With r²SCAN, we obtain for Ag1 O6 Sb1 W1 in P3̄1c (at 300 K) a phononic part of the thermal conductivity for heat flow along the crystallographic a axis of 2.9 W/m·K, a κL along b of 2.9 W/m·K and a lattice thermal conductivity along the c axis of 0.83 W/m·K.
Calculations on As1 Er1 Te1 in Pnma (at 300 K) with r²SCAN yield a phononic part of the thermal conductivity for heat flow along the crystallographic a axis of 4.0 W/m·K, a κL along b of 5.8 W/m·K and a lattice thermal conductivity along the c axis of 3.0 W/m·K.
Calculations on C2 K2 Pt1 in P3̄m1 (at 600 K) with r²SCAN yield a lattice component of thermal conductivity (κl) of 3.8 W/m·K, an isotopically pure lattice thermal conductivity of 3.8 W/m·K, a lattice thermal conductivity at a grain size of 100 nm of 3.2 W/m·K, a phonon thermal diffusivity of 2.3 mm²/s, a ρc_v of 1.60 MJ/(m³ K) and a specific-heat-weighted anharmonic phonon linewidth in percent of frequency of 6.1.